{"compound": "BaZnSn", "space_group": "Cmcm", "method": "HISS", "cell volume [Å³]": 380.7, "number of formula units Z": 4}
{"compound": "bismuth iron oxide (BiFeO3)", "space_group": "R-3c", "method": "PET-OMat-S (machine-learned potential)", "cell volume (hexagonal axes) [Å³]": 369.9, "number of atoms in the cell": 30, "volume per atom [Å³]": 12.33}
{"compound": "Fe3Ir2Ni5", "space_group": "P3m1", "method": "PET-OMat-S (machine-learned potential)", "cell volume (10 atoms) [Å³]": 121.1, "volume per atom [Å³]": 12.11}
{"compound": "ScAl3N3", "space_group": "P3m1", "method": "DFT-r2SCAN", "cell volume [Å³]": 167.7, "number of formula units Z": 2}
{"compound": "HfVO4", "space_group": "Pmc2_1", "method": "DFT (LDA)", "cell volume [Å³]": 201.1, "number of atoms in the cell": 12}
{"compound": "VPd4Cu3", "space_group": "P4/mmm", "method": "DFT-r2SCAN", "cell volume (8 atoms) [Å³]": 107.6}
{"compound": "Y4Zr5W2C8", "space_group": "P2/m", "method": "DFT-r2SCAN", "cell volume (19 atoms) [Å³]": 305.3, "volume per atom [Å³]": 16.07}
{"compound": "VCu", "space_group": "P4/mmm", "method": "DFT-PBEsol", "cell volume (2 atoms) [Å³]": 24.34, "volume per atom [Å³]": 12.17}
{"compound": "SrRh6Tl4", "space_group": "P-6m2", "method": "DFT-r2SCAN", "cell volume [Å³]": 216.6, "number of atoms in the cell": 11}
{"compound": "monoclinic indium(II) selenide", "method": "PBE+D3(BJ)", "cell volume [Å³]": 207.1, "number of formula units Z": 4, "volume per atom [Å³]": 25.89}
{"compound": "CsRbAu2", "space_group": "P4/mmm", "method": "DFT (LDA)", "cell volume [Å³]": 126.9, "number of formula units Z": 1}
{"compound": "Nb2PdPtGe2", "space_group": "Pmc21", "method": "MACE-MPA-0 (machine-learned potential)", "cell volume (Z = 2) [Å³]": 190.9}